According to r2SCAN, rhombohedral Pd5Zn (No. 155) has an unscreened Drude ħω_p of 4.35 eV, a minimum Drude plasma frequency over polarization directions of 3.90 eV, a −Re(ε)/Im(ε) at a wavelength of 633 nm of 0.41, a solar absorptance of an opaque sample of 34 %, a daylight transmission at 10 nm thickness of 24 % and a bandwidth of hyperbolic dispersion of 0.00 eV.

At the r2SCAN level, Sc2Ge (Pnma) shows an unscreened Drude ħω_p of 1.70 eV, a minimum Drude plasma frequency over polarization directions of 1.16 eV, an energy of the lowest-lying plasmon of 15.54 eV, a solar absorptance of an opaque sample of 49 %, a daylight transmission at 10 nm thickness of 26 % and a bandwidth of hyperbolic dispersion of 0.00 eV.

According to r2SCAN, orthorhombic La4MgZn3 (No. 47) has an unscreened Drude ħω_p of 3.70 eV, a minimum Drude plasma frequency over polarization directions of 3.53 eV, an energy of the lowest-lying plasmon of 11.43 eV, a −Re(ε)/Im(ε) at a wavelength of 633 nm of 0.18, a solar absorptance of an opaque sample of 38 % and a daylight transmission at 10 nm thickness of 22 %.

According to r2SCAN, orthorhombic MnRu3Ga2 (No. 65) has an unscreened Drude ħω_p of 4.36 eV, a minimum Drude plasma frequency over polarization directions of 3.22 eV, an energy of the lowest-lying plasmon of 19.80 eV, a solar absorptance of an opaque sample of 42 %, a daylight transmission at 10 nm thickness of 29 % and a bandwidth of hyperbolic dispersion of 0.00 eV.

According to r2SCAN, tetragonal Sr2Au3ZnAl4 (No. 115) has an unscreened Drude ħω_p of 5.17 eV, a minimum Drude plasma frequency over polarization directions of 3.72 eV, an energy of the lowest-lying plasmon of 12.19 eV, a −Re(ε)/Im(ε) at a wavelength of 633 nm of 0.63, a solar absorptance of an opaque sample of 32 % and a daylight transmission at 10 nm thickness of 30 %.

At the r2SCAN level, orthorhombic La4InN (No. 63) shows an unscreened Drude ħω_p of 2.62 eV, a minimum Drude plasma frequency over polarization directions of 1.89 eV, an energy of the lowest-lying plasmon of 10.90 eV, a −Re(ε)/Im(ε) at a wavelength of 633 nm of 0.22, a solar absorptance of an opaque sample of 43 % and a daylight transmission at 10 nm thickness of 29 %.

At the r2SCAN+U level, Np2AmO6 (P-3m1) shows an unscreened Drude ħω_p of 1.29 eV, a minimum Drude plasma frequency over polarization directions of 0.44 eV, an energy of the lowest-lying plasmon of 12.73 eV, a solar absorptance of an opaque sample of 82 %, a daylight transmission at 10 nm thickness of 77 % and a bandwidth of hyperbolic dispersion of 0.00 eV.

According to r2SCAN, monoclinic Pd7Al3 (No. 12) has an unscreened Drude ħω_p of 4.28 eV, a minimum Drude plasma frequency over polarization directions of 3.51 eV, a −Re(ε)/Im(ε) at a wavelength of 633 nm of 0.31, a solar absorptance of an opaque sample of 36 %, a daylight transmission at 10 nm thickness of 24 % and a mean ε2 over 800–2500 nm (interband only, no Drude term) of 44.

At the r2SCAN level, cubic Pt3Al (No. 221) shows an unscreened Drude ħω_p of 4.75 eV, an energy of the lowest-lying plasmon of 18.88 eV, a solar absorptance of an opaque sample of 41 %, a daylight transmission at 10 nm thickness of 11 % and a mean ε2 over 800–2500 nm (interband only, no Drude term) of 20.

At the r2SCAN level, monoclinic Ta2Ni3Pt4 (No. 12) shows an unscreened Drude ħω_p of 3.36 eV, a minimum Drude plasma frequency over polarization directions of 2.77 eV, a solar absorptance of an opaque sample of 42 %, a daylight transmission at 10 nm thickness of 16 %, a bandwidth of hyperbolic dispersion of 0.00 eV and a mean ε2 over 800–2500 nm (interband only, no Drude term) of 38.

According to r2SCAN, PdAu2Sn2 (C2/c) has an unscreened Drude ħω_p of 5.48 eV, a minimum Drude plasma frequency over polarization directions of 4.83 eV, an energy of the lowest-lying plasmon of 12.13 eV, a −Re(ε)/Im(ε) at a wavelength of 633 nm of 0.59, a solar absorptance of an opaque sample of 28 % and a daylight transmission at 10 nm thickness of 18 %.

At the r2SCAN level, Ba2Rh3IrSn4 (P-4m2) shows an unscreened Drude ħω_p of 3.45 eV, a minimum Drude plasma frequency over polarization directions of 1.76 eV, an energy of the lowest-lying plasmon of 11.60 eV, a −Re(ε)/Im(ε) at a wavelength of 633 nm of 0.17, a solar absorptance of an opaque sample of 40 % and a daylight transmission at 10 nm thickness of 33 %.